{"compound": "P42/mnm Ti2N(111) on R-3m Ba3V2O8(01-15)", "method": "r²SCAN+rVV10 with HSE06 band edges", "remark": "this method failed a lab check: a barrier's change between two metals on one substrate", "Schottky barrier Φn [eV]": 0.63, "Schottky barrier Φp [eV]": 4.71}